Computed values

Sr<sub>2</sub>ThZrN<sub>4</sub> [No. 10] was studied in DFT-r2SCAN, where its computed least direct gap equals 0.43 eV and its computed band gap with spin-orbit coupling equals 0.25 eV.

Within DFT-HSE06, TmAgTe2 [P-3m1] (remark: 4f levels left out) is found to have a computed least direct gap of 1.89 eV.

Cu<sub>2</sub>Ta<sub>3</sub>NbO<sub>11</sub> [No. 15] was studied in DFT-HSE06, where its computed least direct gap equals 2.64 eV.

Within DFT-HSE06, VRhAs [No. 62] is found to have a computed least direct gap of 0.32 eV.

ZrV<sub>3</sub>S<sub>6</sub> [No. 182] was studied in DFT-HSE06, where its computed least direct gap equals 1.10 eV.

Within r2SCAN+rVV10, ZnInCl<sub>3</sub> [No. 1] is found to have a computed least direct gap of 3.43 eV.

Li<sub>8</sub>Sb<sub>2</sub>Te [No. 71] was studied in DFT-HSE06, where its computed least direct gap equals 1.43 eV, its computed band gap with spin-orbit coupling equals 1.27 eV and its computed least direct gap with spin-orbit coupling equals 1.41 eV.

SnMoF5 [C2/c] was studied in DFT-HSE06, where its computed least direct gap equals 3.88 eV.

LiAgGeO<sub>3</sub> [No. 62] was studied in DFT-HSE06, where its computed least direct gap equals 3.25 eV and its computed band gap with spin-orbit coupling equals 2.49 eV.

Within DFT-HSE06, LiCe<sub>2</sub>TiO<sub>6</sub> [No. 14] is found to have a computed least direct gap of 0.34 eV.

Within HSEsol, ThCr2Si2-type BaZn<sub>2</sub>P<sub>2</sub> is found to have a computed least direct gap of 0.78 eV, a computed band gap with spin-orbit coupling of 0.33 eV, a density of 5.29 g/cm³ and an energy above competing phases of 26 meV/atom.

Within GW (G₀W₀@r2SCAN), Cd2TeSe [I-42d] is found to have a computed least direct gap of 1.67 eV, a quasiparticle weight at valence top of 0.77, a quasiparticle weight at conduction bottom of 0.80, a computed band gap with spin-orbit coupling of 1.49 eV and a computed least direct gap with spin-orbit coupling of 1.49 eV.